DFT results

Task: estimate the r2SCAN result for LaNiPt2Al4 (space group R-3m).
Answer: mean Bader basin volume (La) 24.6 Å³, mean Bader basin volume (Ni) 15.5 Å³, mean Bader basin volume (Pt) 31.9 Å³ and mean Bader basin volume (Al) 9.0 Å³

Q: What does r2SCAN give for IrTeSe₂ (space group P1, triclinic)?
A: The absorption of a small sphere in water (400 to 700 nm) is 9.9 μm²/μm³ and the absorption of a small sphere in water (700 to 1350 nm) is 2.1 μm²/μm³.

Task: estimate the r2SCAN+rVV10 result for Mg₂Ca₃Sb₄ (space group C2/m, monoclinic).
Answer: reflectance (450 nm) 43 %, reflectance (550 nm) 38 %, reflectance (633 nm) 35 % and reflectance (650 nm) 35 %

Q: What does r2SCAN give for a random substitutional alloy of Ta₀.₇₃₃V₀.₂₆₇Ru (space group P4/mmm, tetragonal)?
A: The mixing energy is -37.4 meV/atom, the interaction parameter is -0.383 eV per shared site, the net spin moment is 0.04 μB/atom, the density is 13.54 g/cm³ and the volume above Vegard's law is 0.4 %.

Task: estimate the r2SCAN+rVV10 result for MgZrSb2 (space group Imm2).
Answer: mean Bader charge (Mg) 1.60 e, mean Bader charge (Zr) 1.54 e and mean Bader charge (Sb) -1.57 e

Q: What does r2SCAN+rVV10 give for PbCa₂O₄ (space group Pbam, orthorhombic)?
A: The formation energy is -2.43 eV per atom.

Task: estimate the r2SCAN+rVV10 shifted to the HSE06 gap result for Bi₂PtNaCs (space group Cmcm, orthorhombic).
Answer: refractive index at long wavelengths 3.83, electronic permittivity 14.6, refractive index at 589 nm 3.47, birefringence at long wavelengths 0.483, birefringence at 589 nm 0.517 and onset of direct absorption at 1 per μm 1.07 eV

Q: What does r2SCAN give for BiPt₉Mg₂ (space group P4/mmm, tetragonal)?
A: The electrons per atom (filled shells, Pt 5d) is 9.1, the band centre from the Fermi level (filled shells, Pt 5d) is -3.27 eV, the electrons per atom (filled shells, Bi 6s) is 1.8, the band centre from the Fermi level (filled shells, Bi 6s) is -11.22 eV, the electrons per atom (filled shells, Bi 6p) is 2.9 and the band centre from the Fermi level (filled shells, Bi 6p) is -5.41 eV.

Q: What does r2SCAN give for La2ScPt3Ga4 (space group P-4m2)?
A: The mean Bader basin volume (La) is 21.9 Å³, the mean Bader basin volume (Sc) is 12.2 Å³, the mean Bader basin volume (Pt) is 26.5 Å³ and the mean Bader basin volume (Ga) is 17.1 Å³.

Task: estimate the r2SCAN+U+rVV10 result for Cr₂TlCl₆ (space group P2₁/m, monoclinic).
Answer: states at the Fermi level 0.29 per eV per atom

Task: estimate the r2SCAN result for Sr2SnO(PO4)2 (space group C2/c) (at 600 K).
Answer: lattice thermal conductivity within one 100 nm grain (a) 1.3 W/(m K), lattice thermal conductivity within one 100 nm grain (b) 1.0 W/(m K) and lattice thermal conductivity within one 100 nm grain (c) 1.2 W/(m K)

Q: What does r2SCAN shifted to the HSE06 gap give for Na₂YbC₂O₆F (space group C2/c, monoclinic)?
A: The refractive index at 589 nm (at 14° from c) is 1.52, the refractive index at 589 nm (along b) is 1.58 and the refractive index at 589 nm (at 17° from a) is 1.59.

Q: What does r2SCAN+rVV10 give for PtCa₂Sb₂ (space group C2/m, monoclinic)?
A: The energy above hull is 70 meV/atom, the cohesive energy is 4.24 eV/atom, the density is 6.82 g/cm³ and the formation energy with spin-orbit coupling is -1.002 eV/atom.

Q: What does r2SCAN+rVV10 give for AgY₆Te₃Se₂ (space group C2/m, monoclinic)?
A: The reflectance (450 nm) is 23 %, the reflectance (550 nm) is 33 %, the reflectance (633 nm) is 41 % and the reflectance (650 nm) is 43 %.

Task: estimate the r2SCAN result for SnPbS₂ (space group R3̄m, rhombohedral) ((0001) biaxial strain, ε = +1.5%).
Answer: strain normal to the (0001) plane -1.610 %

Task: estimate the r2SCAN result for InCo₂Y₂ (space group Immm, orthorhombic).
Answer: bulk modulus 71 GPa